Task: estimate the r²SCAN result for Y2Ir2Zn3 (C2/m).
Answer: energy above hull 25 meV/atom, cohesive energy 4.49 eV/atom, states at Fermi level 0.46 per eV per atom, unenhanced Sommerfeld coefficient 7.63 mJ/(mol K²), density 9.73 g/cm³ and formation energy with spin-orbit coupling -0.638 eV/atom

Q: What does r²SCAN give for Pd4AuTe (Cmmm)?
A: The energy above hull is 51 meV/atom, the cohesive energy is 3.85 eV/atom, the states at Fermi level is 0.44 per eV per atom, the unenhanced Sommerfeld coefficient is 6.18 mJ/(mol K²), the density is 12.47 g/cm³ and the formation energy with spin-orbit coupling is -0.162 eV/atom.

Task: estimate the r²SCAN result for Co3 Ru1 Zr2 (P6₃/mmc, #194).
Answer: energy above hull 112 meV/atom, cohesive energy 5.58 eV/atom, states at Fermi level 0.81 per eV per atom, unenhanced Sommerfeld coefficient 11.46 mJ/(mol K²) and density 8.72 g/cm³

Task: estimate the r²SCAN result for La4RuAg3 (P4/mmm).
Answer: energy above hull 68 meV/atom, cohesive energy 4.07 eV/atom, states at Fermi level 0.84 per eV per atom, unenhanced Sommerfeld coefficient 15.92 mJ/(mol K²) and density 7.74 g/cm³

Task: estimate the r²SCAN result for Al8 Sc1 (I4/mmm, #139).
Answer: energy above hull 100 meV/atom, cohesive energy 3.75 eV/atom, states at Fermi level 0.43 per eV per atom, unenhanced Sommerfeld coefficient 9.18 mJ/(mol K²) and density 2.88 g/cm³

Q: What does PBEsol+DMFT give for C2 N3 Ta2 Ti3 (P3m1, #156)?
A: The electronic heat capacity coefficient γ is 21.36 mJ/(mol K²).

Q: What does r²SCAN give for Ca1 Mg2 Pd2 Sn2 (R3̄m, #166)?
A: The energy above hull is 85 meV/atom, the cohesive energy is 3.47 eV/atom, the states at Fermi level is 0.45 per eV per atom, the unenhanced Sommerfeld coefficient is 7.49 mJ/(mol K²), the density is 5.90 g/cm³ and the formation energy with spin-orbit coupling is -0.584 eV/atom.

Q: What does r²SCAN+rVV10, harmonic, at constant volume give for BiGa2Se4 (P4/nnc)?
A: The harmonic heat capacity at 298 K by r2SCAN is 165.9 J/(mol K).